Simulation summary

r²SCAN gives ZrZnIn (Cmmm) an elastic stiffness C44 of 73.2 GPa, an elastic stiffness C55 of 87.0 GPa and an elastic stiffness C66 of 59.9 GPa.